crystal & symmetry & theory & unit cell volume (hexagonal axes, 21 atoms) [Å³] \\
\hline
CaCu$_{4}$P$_{2}$ & R$\bar{3}$m, rhombohedral & PBE & 316.3 \\